First-principles data

Task: estimate the DFT (r2SCAN) result for CeCoGa in C2/m.
Answer: mean interband ε2 from 800 to 2500 nm 31

Task: estimate the DFT (r2SCAN) result for Sb1 Sc2 in I4/mmm, #139.
Answer: mean interband ε2 from 800 to 2500 nm 18

Task: estimate the DFT (r2SCAN) result for Cu2 Sn1 Ti1 in P4/mmm, #123.
Answer: mean interband ε2 from 800 to 2500 nm 41

Q: What does DFT (r2SCAN) give for Be5 Sc1 in P6/mmm, #191?
A: The mean interband ε2 from 800 to 2500 nm is 17.

Task: estimate the DFT (r2SCAN) result for La1 Ni1 Os1 in Imma, #74.
Answer: mean interband ε2 from 800 to 2500 nm 44

Task: estimate the DFT (r2SCAN) result for In2 Ru1 Y3 in Cmmm, #65.
Answer: mean interband ε2 from 800 to 2500 nm 35

Q: What does DFT (r2SCAN) give for Cr1 Si1 V2 in Ama2, #40?
A: The mean interband ε2 from 800 to 2500 nm is 55.

Q: What does DFT (r2SCAN) give for Nb2Ga3 in P4/m?
A: The mean interband ε2 from 800 to 2500 nm is 34.

Q: What does r²SCAN+rVV10 give for Ag1 Au1 Bi6 in R-3, #148?
A: The mean interband ε2 from 800 to 2500 nm is 76.

Task: estimate the DFT (r2SCAN) result for CrGaAl in P42/mmc.
Answer: mean interband ε2 from 800 to 2500 nm 8.0

Task: estimate the DFT (r2SCAN) result for PdAgAu6 in P4/mmm.
Answer: mean interband ε2 from 800 to 2500 nm 16

Q: What does DFT (r2SCAN) give for B2 C1 Fe2 Y1 in I4/mmm, #139?
A: The mean interband ε2 from 800 to 2500 nm is 32.

Q: What does DFT (r2SCAN) give for Co1 Ga2 Mn1 in P4/mmm, #123?
A: The mean interband ε2 from 800 to 2500 nm is 22.

Q: What does DFT (r2SCAN) give for Ga4 Mg2 Sr3 in C2/m, #12?
A: The mean interband ε2 from 800 to 2500 nm is 25.

Task: estimate the DFT (r2SCAN) result for RhO2 in P42/mnm.
Answer: mean interband ε2 from 800 to 2500 nm 11

Task: estimate the DFT (r2SCAN) result for As1 Hf1 Rh5 in P4/mmm, #123.
Answer: mean interband ε2 from 800 to 2500 nm 38

Task: estimate the DFT (r2SCAN) result for Ca2Zn3Ge in Pmc21.
Answer: mean interband ε2 from 800 to 2500 nm 21

Q: What does DFT (r2SCAN) give for Ta2W in P-3m1?
A: The mean interband ε2 from 800 to 2500 nm is 30.

Task: estimate the DFT (r2SCAN) result for N1 Pt1 V2 in P6<sub>3</sub>/mmc, #194.
Answer: mean interband ε2 from 800 to 2500 nm 51

Q: What does DFT (r2SCAN) give for Ir5 Ti4 Y1 in P4/mmm, #123?
A: The mean interband ε2 from 800 to 2500 nm is 35.

Q: What does DFT (r2SCAN) give for Mg1 N1 Zr2 in R3m, #160?
A: The mean interband ε2 from 800 to 2500 nm is 23.

Task: estimate the DFT (r2SCAN) result for Pd15 Sb1 Y4 in P4/mmm, #123.
Answer: mean interband ε2 from 800 to 2500 nm 23

Q: What does DFT (r2SCAN) give for Ge1 Rh1 Zr1 in P-62m, #189?
A: The mean interband ε2 from 800 to 2500 nm is 17.

Task: estimate the DFT (r2SCAN) result for Au1 Si1 in C2/m, #12.
Answer: mean interband ε2 from 800 to 2500 nm 14

Task: estimate the DFT (r2SCAN) result for Ca2 N2 Sn3 Sr5 in Cmmm, #65.
Answer: mean interband ε2 from 800 to 2500 nm 7.7

Q: What does DFT (r2SCAN) give for NbMo3 in P4/mmm?
A: The mean interband ε2 from 800 to 2500 nm is 30.

Task: estimate the DFT (r2SCAN) result for Nb2 Te1 in C2/m, #12.
Answer: mean interband ε2 from 800 to 2500 nm 41

Task: estimate the DFT (r2SCAN) result for Mg4RuIrGe2 in P-6m2.
Answer: mean interband ε2 from 800 to 2500 nm 15

Task: estimate the DFT (r2SCAN) result for As2 Co2 La1 in P4/nmm, #129.
Answer: mean interband ε2 from 800 to 2500 nm 25

Q: What does DFT (r2SCAN) give for Ba1 Pt8 Sr3 in R3m, #160?
A: The mean interband ε2 from 800 to 2500 nm is 25.

Q: What does DFT (r2SCAN) give for MgHf3 in I4/mmm?
A: The mean interband ε2 from 800 to 2500 nm is 50.

Q: What does DFT (r2SCAN) give for Ag2 Pd7 Sr3 in R-3m, #166?
A: The mean interband ε2 from 800 to 2500 nm is 28.